HSE06 run on Bi2 O6 Te1 (Cmce), (110) surface plane, outermost layer O, subsurface Bi, from the bulk band edges finished: surface electron affinity (EA) = 4.80 eV
PBEsol run on N2 Th1 Zn1 (Pmmn) finished: V/N = 15.1 Å³ per atom
r2SCAN run on In1 O1 Sc1 Y2 (P4/mmm) finished: ΔHf = -1.57 eV/atom
r2SCAN+rVV10 run on C12H11HgI2N3O2 (P-1) finished: energy above the ground-state hull = 247 meV atom⁻¹, E_coh per atom = 4.73 eV/atom, mass per unit volume = 2.92 g cm⁻³, formation energy E_f calculated with spin–orbit coupling (SOC) = -0.148 eV/atom